Simulation summary

mercury zinc selenide (HgZn3Se4) (space group No. 160) by CAM-B3LYP → computed minimum vertical band gap 3.549 eV
WC-type TaAs, (20-21) facet by r²SCAN → surface energy γ 2.13 J/m²
gallium aluminum antimonide (GaAlSb2) (space group No. 31), (100) facet, 13.0 Å thin film by GGA-PBEsol → surface energy γ 0.52 J/m²
L21 Co2TiGe by r²SCAN → real permittivity ε′ at 633 nm 25
amorphous 85.7SnO2·9.1Ga2O3·5.1In2O3 by r2SCAN+rVV10 (remark: a learned potential made the glass) → amorphous limit of thermal conductivity (Cahill–Pohl) at 300 K 0.94 W/m-K, high-temperature limit of the Cahill-Pohl minimum thermal conductivity 1.1 W/m-K, longitudinal acoustic velocity 5.18 km s⁻¹, shear-wave velocity VS 2.68 km s⁻¹
Y3Mg intermetallic (space group No. 71) by r²SCAN → Y 4d contribution to N(EF) in states per eV per Y atom 1.08
Ge3 Pt4 Sb1 Y2 (space group No. 115) by r²SCAN → Vzz(Y) 3.01 ×10²¹ V/m², yttrium electric field gradient (EFG) asymmetry parameter 0.12, Vzz(Sb) -10.6 ×10²¹ V/m², antimony electric field gradient (EFG) asymmetry parameter 0.00, unsigned quadrupole coupling constant (QCC) of Sb 139 MHz, highest pure quadrupole resonance frequency of antimony 41.7 MHz
Na3Mn(BO3)(PO4) (space group P21/m) by r2SCAN+U shifted to the HSE06 gap → b-axis refractive index at 589 nm 1.56, refractive index n for 589 nm light polarised nearly normal to the b–c plane 1.67, 589 nm refractive index for polarization 7° off the c-axis 1.78
barium silver antimonide (BaAgSb) (space group No. 194), electron carriers by HSE06 + SOC → Seebeck coefficient at 300 K and a carrier concentration of 1e+18 cm⁻³ -482 μV/K, Seebeck coefficient at 300 K and a carrier concentration of 1e+19 cm⁻³ -287 μV/K, Seebeck coefficient at 300 K and a carrier concentration of 1e+20 cm⁻³ -116 μV/K, Seebeck coefficient at 300 K and a carrier concentration of 1e+21 cm⁻³ -44 μV/K
omega-WB2 by r2SCAN + SOC (remark: The undoped crystal's own electrons and holes change the coefficient by 10 μV/K or more up to 10²¹ per cm³ at 300 K, up to 10²¹ at 600 K and up to 10²¹ at 900 K, and the second set's often at heavier doping and lower temperature too. Those values, of which some even have their sign reversed, hang on the overlap, and on giving electrons and holes the same relaxation time. r2SCAN can close a real gap) → intrinsic S at 600 K -5 μV/K, intrinsic S at 900 K -7 μV/K
VMo2Cr intermetallic (space group No. 164) by r²SCAN → heat of formation -0.01 eV atom⁻¹
calcium vanadium fluoride (CaVF7) (space group No. 11) by r²SCAN → me* 16.00 m_e